1. ordered Mg0.75Zn0.25O(100) (Pm-3m), MgZnO2-terminated, with Mg2O2 beneath, from the bulk band edges: DFT (r2SCAN) E_vac − E_VBM 4.70 eV